Crystal	Symmetry	System	Functional	Remark	Result
orthorhombic NiGeS₃	No. 38	-	r2SCAN+rVV10	-	barycentre of the filled part of the S 3p band referenced to the valence band edge Ev -3.45 eV
scheelite-type yttrium chromate(V)	-	-	derived from displacements and Berry phases for the dielectric response (r2SCAN+U)	-	average frequency of the IR-active modes 227 cm-1
hexagonal V₂PtC	No. 194	-	r²SCAN	-	reflectivity at 450 nm 56 %; reflectivity at 550 nm 67 %; reflectivity at 633 nm 68 %; reflectivity at 650 nm 67 %
hexagonal La₃MgBi₅ (0001) surface	No. 193	terminated by a half-occupied layer of MgBi₂ over La₃Bi₃	r2SCAN+rVV10	-	E_vac − EF 3.9 eV
tetragonal CaPt₂SiGe	No. 107	-	LAK	-	volume 19 Å³ per atom
Ba2SCl2	P-3m1	-	optB88-vdW	without LO-TO splitting	maximum zone-center phonon frequency (no LO-TO splitting) 192 cm-1
hexagonal Ti₆AgSn	No. 187	-	PBEsol	-	lowest zone-centre optic mode frequency (negative when imaginary) 92.68 cm-1
triclinic AgAlP₂SeS₅	No. 1	-	HSE06+D3	-	volume 21 Å³ per atom
tetragonal Pb₃HgSe₄	No. 123	-	PET-OMAD-S (machine-learned potential)	-	E_f -0.4 eV atom⁻¹
Ti8C2N3	C2/m	(001) surface, ending in 4 Ti over C2N2	r²SCAN	-	E_vac − EF 4.7 eV
orthorhombic LuIrH₃	No. 63	-	r²SCAN	-	imaginary part of the interband dielectric function at 3 eV 13; imaginary part of the interband dielectric function at 5 eV 7.1
hexagonal Ca₂IrO₄	No. 189	-	r²SCAN	-	density 6.65 g/cm3
triclinic C₁₁H₉F₃N₄O₂	No. 2	-	HSE06	-	computed Eg^dir 2.51 eV; computed fundamental gap including spin–orbit effects 2.43 eV
orthorhombic NaAlPoTe	No. 46	-	PBEsol	doubtful	mh* (harmonic average over directions) 0.587 mₑ
double perovskite barium gadolinium niobate	No. 87	-	r²SCAN	-	conduction-band density-of-states effective mass 1.9 mₑ; electron effective density of states (Nc) at 300 K 6.8e+19 per cm³; CB1–CB2 separation within the CBM spin channel 0.00 eV; E_CBM(opposite spin) − E_CBM 0.15 eV; mh* 1.6 mₑ; hole density-of-states effective mass 2.7 mₑ
sphalerite zinc telluride	-	Moᵢ	HSE06	-	charge-state transition level (3+/2+) referenced to the VBM 0.16 eV; charge-state transition level (3+/2+) under the CBM 2.16 eV; charge-state transition level (2+/+) referenced to the VBM 0.79 eV; charge-state transition level (2+/+) under the CBM 1.53 eV; charge-state transition level (+/0) referenced to the VBM 1.44 eV; charge-state transition level (+/0) under the CBM 0.88 eV